Calculated properties

We ran r2SCAN meta-GGA on CuAu2Ag6Sn3 [C2/m, #12] and found that its unit cell volume (24 atoms) is 440.8 Å³ and its volume per atom is 18.37 Å³.